Calculated properties

* ZrRuFeAl (F-43m): MACE-MPA-0 (machine-learned potential) bulk modulus 162 GPa
* tetragonal In4 K1 (I4/mmm): r²SCAN states at the Fermi level 0.24 per eV per atom
* monoclinic C3 La1 Sc1 W2 (Cm): r²SCAN elastic constant (C44) 82.8 GPa, elastic constant (C55) 104 GPa, elastic constant (C66) 96.1 GPa, elastic constant (C15) 12.2 GPa, elastic constant (C25) 16.2 GPa, elastic constant (C35) 58.6 GPa
* orthorhombic Cu2 Pd5 Sc1 (Pbam): r²SCAN interband ε2 (0.5 eV) 58, interband ε2 (0.75 eV) 45, interband ε2 (1 eV) 49, interband ε2 (1.25 eV) 39, interband ε2 (1.5 eV) 32, interband ε2 (2 eV) 20
* tetragonal H1 O2 Sr1 V1 (P4/mmm): r²SCAN mean spins with what they induce (V) 2 μB
* YbMgH4 (Cmc21): r²SCAN volume 11 Å³/atom
* hexagonal Ag4 Cd6 Sr1 (P-6m2): r²SCAN density of states within about 0.4 eV of the Fermi level 0.393 states/eV per atom
* monoclinic At1 Ca2 Na1 O6 (P2_1/c): HSE06 calculated band gap 3.1 eV
* AlCa on an Al2O3 substrate: r²SCAN (remark: a learned potential made the glass; this method failed a lab check: effective work function on HfO₂) effective work function 3.22 eV
* triclinic Al1 Cu2 In1 S2 Se2 (P1): r²SCAN isochoric specific heat at 298 K 0.372 J/(g K)
* monoclinic Ag2 Ba2 S2 Se1 (C2/m), biaxially strained by +1.5% in the (001) plane: SevenNet-l3i5 (machine-learned potential) volume 30 Å³/atom
* tetragonal Ge1 Ni1 Rh4 Zn2 (P4/mmm): r²SCAN colour CIELAB (L*) 80, colour CIELAB (a*) 0.00, colour CIELAB (b*) 2, colour CIELAB (C*) 2